DFT results

γ-InSe (R3m, No. 160); MACE-MPA-0+D3(BJ) (machine-learned potential); unit cell volume (hexagonal axes): 362.2 Å³; number of formula units Z: 6; volume per atom: 30.19 Å³